r²SCAN run on AuAg2Sn2Sb (R-3m) finished: mean atomic volume = 24 Å3/atom